crystal, symmetry, theory, result
Ba3Fe2RuO9, P-3m1, r2SCAN+U, "electrons per atom (filled shells, O 2p) 5.1; band centre from the Fermi level (filled shells, O 2p) -2.50 eV"
Fe3Mn2Pt4Cu3, P2/m, DFT-PBEsol, volume 12.9 Å³ per atom
Ba3MgGe2O8, P-3, r2SCAN shifted to the HSE06 gap, refractive index at 589 nm (across c) 1.84; refractive index at 589 nm (along c) 1.87
La8C8Cl5, P21/c, DFT-r2SCAN, mean Bader charge (La) 1.69 e; mean Bader charge (C) -1.17 e; mean Bader charge (Cl) -0.84 e